DFT results

TaAl5 intermetallic in P-3m1; EAM (force field) (remark: doubtful: it relaxed to a cell whose proportions differ from the given one's by over 8%); unit cell volume (Z = 2): 206.2 Å³
dialuminum triselenide (Al2Se3) in Imm2; r²SCAN; cell volume (Z = 2): 253.6 Å³
Ti2Na2RbCsO6 in Amm2; PBEsol; unit-cell volume (24 atoms): 364.5 Å³
arsenious sulfide (As2S3) in R-3m; LDA; volume of the conventional unit cell (hexagonal axes): 287.2 Å³; number of formula units Z: 3
TiMo7 in Cmmm; r²SCAN; unit cell volume (16 atoms): 251.6 Å³; volume per atom: 15.73 Å³
rubidium silver neptunium sulfide (Rb3AgNp2S6) in C2/m; r2SCAN+rVV10; volume of the unit cell (Z = 2): 647.3 Å³
Ba6NiPt2 intermetallic in C2/m; r2SCAN+rVV10; cell volume: 782.8 Å³; number of atoms in the cell: 18
hexagonal zirconium(II) oxide in P-62m; MACE-MPA-0 (machine-learned potential); unit-cell volume: 78.85 Å³; number of formula units Z: 3
Ba2CaMoO6 in I4/m; PET-OMat-S (machine-learned potential); unit cell volume (Z = 2): 304.4 Å³; volume per atom: 15.22 Å³
Zn3Cd2Se3Te2 in R3m; Stillinger-Weber (force field); unit cell volume (hexagonal axes): 803.7 Å³; number of formula units Z: 3
lanthanum ruthenium cobalt boride (LaRuCoB2) in I-4m2; SevenNet-l3i5 (machine-learned potential); cell volume (10 atoms): 145.0 Å³
tantalum molybdenum oxide (TaMoO5) in P4/nmm; r²SCAN; unit-cell volume: 194.9 Å³; number of formula units Z: 2